Simulation summary

niobium pentoxide in Pmma / MACE-MPA-0 (machine-learned potential) / unit cell volume (14 atoms): 184.1 Å³ / volume per atom: 13.15 Å³
AgInI4 in I-4 / PBEsol+D3 / unit cell volume: 441.2 Å³ / number of atoms in the cell: 12